{"formula": "orthorhombic CaCu3Ga2", "sg": "Cmcm", "xc": "DFT (r2SCAN)", "mean Bader effective charge Q_B of Ca [e]": 1.42, "mean Bader effective charge Q_B of Cu [e]": -0.41, "mean Bader effective charge Q_B of Ga [e]": -0.09}